r²SCAN+rVV10 gives UPb3Tl2Te6 [C2/m, no. 12] a band centre from the valence band top (filled shells, Te 5p) of -2.07 eV.